Compound, Space group, Method, Adsorption energy of whole CH4 in r2SCAN [eV]
(10-10)-oriented La₃OsIr₂In₃ surface, "P-62m, no. 189", DFT-r2SCAN, -0.16
(111)-oriented Sc₆Os₇Al₁₆ surface, "Fm-3m, no. 225", DFT-r2SCAN, -0.18